First-principles data

Task: estimate the GGA-PBEsol result for CuAu-I ordered In<sub>0.5</sub>Ga<sub>0.5</sub>As [P-4m2, tetragonal] (+3% axial strain in the [001] direction).
Answer: lowest optical phonon at the zone centre (negative if imaginary) 59.23 cm⁻¹, mean lattice thermal conductivity at 300 K 17.31 W/(m K), lattice thermal conductivity across the c axis at 300 K 17.45 W/(m K), lattice thermal conductivity along the c axis at 300 K 17.03 W/(m K) and mean lattice thermal conductivity at 300 K with a single isotope of each element 17.39 W/(m K)
In experiments on unstrained In0.5Ga0.5As (alloy, F-43m), the thermal conductivity is 0.05 W/(cm K), or 5 W/(m K) (polycrystal, lattice part, minimum of the alloy series).

Q: What does GGA-PBEsol give for Zn<sub>2</sub>Rb<sub>2</sub>AsSb [P-6m2, hexagonal]?
A: The lowest optical phonon at the zone centre (negative if imaginary) is 38.07 cm⁻¹.

Q: What does PET-OMAD-S+D3(BJ) (machine-learned potential) give for γ-GaSe [R3m, rhombohedral] (+3% [11-20]/[1-100] shear strain)?
A: The lowest optical phonon at the zone centre (negative if imaginary) is 49.51 cm⁻¹.

Q: What does PET-OMat-S (machine-learned potential) give for Ti2NbC2 [C2/c]?
A: The lowest optical phonon at the zone centre (negative if imaginary) is 176.6 cm⁻¹.

Q: What does GGA-PBEsol give for LaBa<sub>3</sub> [Fm-3m, cubic]?
A: The lowest optical phonon at the zone centre (negative if imaginary) is 60.60 cm⁻¹, the electron-phonon coupling constant λ is 0.332 and the electrons' mean free path at 300 K is 6.431 nm.

Task: estimate the PET-MAD-S 1.6 (machine-learned potential) result for Pt<sub>3</sub>Ta [P4/mmm, tetragonal].
Answer: lowest optical phonon at the zone centre (negative if imaginary) 74.01 cm⁻¹

Task: estimate the MACE-MPA-0 (machine-learned potential) result for Sr2AuO2Br [R-3m].
Answer: lowest optical phonon at the zone centre (negative if imaginary) 47.57 cm⁻¹

Task: estimate the r²SCAN result for HgCdMg<sub>2</sub>Se<sub>4</sub> [I-4, tetragonal].
Answer: lowest optical phonon at the zone centre (negative if imaginary) 38.59 cm⁻¹, mean electronic relative permittivity 5.789 and long-wavelength refractive index (mean over directions) 2.406

Q: What does GGA-PBEsol give for BaRh2Zn2 [I4/mmm]?
A: The lowest optical phonon at the zone centre (negative if imaginary) is 29.13 cm⁻¹.

Q: What does optB88-vdW give for Li2CdPbBr6 [R3]?
A: The lowest optical phonon at the zone centre (negative if imaginary) is 44.95 cm⁻¹.

Task: estimate the r²SCAN result for Sn<sub>4</sub>Cu<sub>2</sub>Ni [C2/m, monoclinic] (+1% axial strain in the [001] direction).
Answer: lowest optical phonon at the zone centre (negative if imaginary) 73.52 cm⁻¹

Task: estimate the SevenNet-l3i5 (machine-learned potential) result for Zn<sub>6</sub>IrCa<sub>2</sub> [P-3m1, trigonal].
Answer: lowest optical phonon at the zone centre (negative if imaginary) 69.90 cm⁻¹

Q: What does MACE-MPA-0 (machine-learned potential) give for Al<sub>2</sub>InSb<sub>3</sub> [Imm2, orthorhombic] (+2.25% [010]/[100] shear strain)?
A: The lowest optical phonon at the zone centre (negative if imaginary) is 51.88 cm⁻¹.

Task: estimate the SevenNet-l3i5 (machine-learned potential) result for Ag<sub>2</sub>Au<sub>2</sub>CaBa [P-3m1, trigonal] (at 4 gigapascals).
Answer: lowest optical phonon at the zone centre (negative if imaginary) 47.11 cm⁻¹